DFT results

Mg-Ag-Au compound Mg2AgAu3 (C2/m, No. 12); r2SCAN; resistivity–mean free path product along the worst axis 15.5 ×10⁻¹⁶ Ω m²